Simulation summary

[r2SCAN] CdZnTe2(001) covered by VPt: interface energy = 0.94 J/m²
[r2SCAN] Ge(110) covered by ZrNi2Si2: interface energy = 1.20 J/m²
[r2SCAN] AlN(000-1) covered by Cu: interface energy = 2.18 J/m²
[r2SCAN] TiCu2Al on c-BN(110): interface energy = 3.25 J/m²
[r2SCAN] Ge(110) covered by Nb3Ga: interface energy = 0.45 J/m²
[r2SCAN] SiGe(110) covered by Zr2Ni: interface energy = -0.43 J/m²
[r2SCAN] VIr on AlGaN2(0001): interface energy = 0.73 J/m²
[r2SCAN] In on GaP(001): interface energy = 0.34 J/m²
[r2SCAN] H-terminated diamond(111) covered by CoSi2: interface energy = 0.61 J/m²
[r2SCAN] Si(110) covered by HfMo2: interface energy = 0.16 J/m²
[r2SCAN] Si(111) covered by Rh2Si: interface energy = 0.29 J/m²
[r2SCAN] InP(001) covered by YAu: interface energy = -1.07 J/m²
[r2SCAN] InGaAs2(001) covered by ZrGa2: interface energy = 0.60 J/m²
[r2SCAN] HfZn2 on ZnO(0001): interface energy = -1.40 J/m²
[r2SCAN] O-terminated diamond(001) covered by In: interface energy = -2.38 J/m²
[r2SCAN] Si(111) covered by Y3Si5, with Ir segregation: interface energy = -0.12 J/m²
[r2SCAN] Si(110) covered by YH2: interface energy = 0.68 J/m²
[r2SCAN] CdSe(0001) covered by LaSi: interface energy = -1.87 J/m²